Within r²SCAN+rVV10, orthorhombic InGaCl4 (space group Pnma, No. 62) is found to have a cell volume (24 atoms) of 682.1 Å³. Within GAM, rhombohedral ScCu3AuSn (space group R3m, No. 160) (remark: doubtful: it relaxed to a cell whose proportions differ from the given one's by over 8%) is found to have a cell volume (hexagonal axes, 18 atoms) of 303.7 Å³ and a volume per atom of 16.87 Å³. Within r²SCAN, rhombohedral Zn3BeS4 (space group R3m, No. 160) is found to have a volume of the conventional unit cell (hexagonal axes) of 439.0 Å³ and a number of formula units Z of 3. Within BLYP+D3, tetragonal CdInGaGeN4 (space group I-4, No. 82) is found to have a cell volume V (Z = 2) of 224.4 Å³. Within r²SCAN, Mg14NbZn (space group P-6m2) is found to have a volume of the conventional unit cell of 341.0 Å³, a number of atoms in the cell of 16 and a volume per atom of 21.31 Å³. triclinic LaYO4 (space group P1, No. 1) was studied in MACE-MPA-0 (machine-learned potential), where its unit cell volume equals 174.8 Å³, its number of atoms in the cell equals 12 and its volume per atom equals 14.56 Å³. monoclinic Ta4WSe10 (space group Cm, No. 8) was studied in rVV10, where its unit cell volume equals 675.7 Å³ and its number of formula units Z equals 2. rhombohedral potassium hexafluorobromate(V) (space group R-3, No. 148) was studied in GGA-PBEsol, where its unit cell volume (hexagonal axes, 24 atoms) equals 371.5 Å³. Within r²SCAN, anti-Ruddlesden-Popper Sr4Sb2O (space group I4/mmm, No. 139) is found to have a volume of the conventional unit cell of 431.0 Å³ and a number of atoms in the cell of 14. trigonal PbMgCdCl6 (space group P-31c, No. 163) was studied in r²SCAN+rVV10, where its unit cell volume equals 464.8 Å³, its number of formula units Z equals 2 and its volume per atom equals 25.82 Å³. orthorhombic MgZrTiO5 (space group Cmc2_1, No. 36) was studied in r²SCAN, where its unit cell volume (32 atoms) equals 396.9 Å³ and its volume per atom equals 12.40 Å³. Within r²SCAN, cubic Cs2Pb2S3 (space group I2_13, No. 199) is found to have a volume of the conventional unit cell of 1196 Å³ and a number of atoms in the cell of 28. monoclinic FeNi3B3 (space group Cc, No. 9) was studied in GGA-PBE, where its conventional cell volume (28 atoms) equals 239.0 Å³ and its volume per atom equals 8.534 Å³. Within r²SCAN, cubic nickel subselenide (space group Ia-3d, No. 230) is found to have a cell volume (Z = 8) of 608.4 Å³. LiYBr4 (space group P2/m) was studied in rev-vdW-DF2, where its unit cell volume equals 175.1 Å³ and its number of atoms in the cell equals 6. Within GGA-PBEsol, tetragonal DyNiSb2 (space group P4/nmm, No. 129) is found to have a unit cell volume (Z = 2) of 170.9 Å³. tetragonal Tl2SCl4Br2 (space group I4/mmm, No. 139) was studied in GGA-PBEsol, where its unit cell volume equals 467.7 Å³ and its number of atoms in the cell equals 18. cubic cobalt triphosphide (space group Im-3, No. 204) was studied in r²SCAN+rVV10, where its volume of the unit cell equals 452.2 Å³ and its number of atoms in the cell equals 32. thenardite (Na2SO4) (space group Fddd) was studied in r²SCAN, where its volume of the conventional unit cell (56 atoms) equals 699.2 Å³. tetragonal Ta6ZnAu (space group P4/mmm, No. 123) was studied in GGA-PBEsol, where its volume of the conventional unit cell (Z = 2) equals 272.8 Å³ and its volume per atom equals 17.05 Å³. Within r²SCAN+rVV10, monoclinic AlCrGeSe5 (space group C2/m, No. 12) is found to have a unit-cell volume of 785.9 Å³ and a number of formula units Z of 4. rhombohedral Na2WTcO6 (space group R3, No. 146) was studied in r²SCAN, where its unit cell volume (hexagonal axes, Z = 3) equals 376.2 Å³ and its volume per atom equals 12.54 Å³. Within WC, triclinic MgCdGe2P3As (space group P1, No. 1) is found to have a unit cell volume of 181.9 Å³ and a number of formula units Z of 1. tetragonal IrCuAl3 (space group I4mm, No. 107) was studied in optB88-vdW, where its conventional cell volume equals 143.7 Å³, its number of formula units Z equals 2 and its volume per atom equals 14.37 Å³.